Computed values

Compound & Space group & Theory & Remark & Magnetic moment [μB per formula unit] \\
\hline
monoclinic TiV2CrN4 & P2/m & r2SCAN & doubtful; another spin order may be lower & 2.90 \\
cubic LiIn2S3Cl & P4332 & r2SCAN+rVV10 & - & 0.00 \\
trigonal PdTeS & P3m1 & r2SCAN+rVV10 & - & 0.00 \\
orthorhombic YCo2GaC & Cmcm & r2SCAN & - & 0.00 \\
orthorhombic Y3O4I & Cmcm & r2SCAN & - & 0.00 \\
γ-titanium aluminide & - & r2SCAN+D4 & in its own antiferromagnetic order & 0.00 \\
orthorhombic ErCoZn & Imma & PBEsol & another spin order may be lower & 2.89 \\
tetragonal Nb4VS4 & I4/m & r2SCAN & - & 0.00 \\
rhombohedral ZrTi2H3 & R-3m & r2SCAN & - & 0.99 \\
rhombohedral Th2Zn17 & R-3m & r2SCAN & - & 0.00 \\
rhombohedral KIn2TiCl6 & R3 & HSE12s & another spin order may be lower & 1.0 \\
CaGe2F6 & Fdd2 & PBE & - & 0.00 \\
cubic Rb2HgAsBr6 & Fm-3m & r2SCAN & - & 0.00 \\
monoclinic Na4CoO3 & Cc & PBE & - & 0.00 \\
rhombohedral Na4AuPbSb & R3m & PBE & - & 0.00 \\
monoclinic Li8Bi2O7 & C2/m & r2SCAN & - & 0.00 \\
cubic LiPtAl2 & Fm-3m & r2SCAN & - & 0.00 \\
tetragonal GdCu2P2 & I4/mmm & PBEsol & another spin order may be lower & 6.88 \\
tetragonal ZnSiSe3 & I-42d & r2SCAN+rVV10 & - & 0.00 \\
MoCo3 & Pm-3m & PBE & another spin order may be lower & 0.64 \\
NaAgCr2F8 & Immm & PBEsol & another spin order may be lower & 6.0 \\
tetragonal SmCe & P4/mmm & PBEsol & another spin order may be lower & 6.31 \\
orthorhombic Pd3In & Pmma & LDA & - & 0.00 \\
MnPtSe2S2 & P2/m & SCAN+rVV10 & not the ground state & 3.0 \\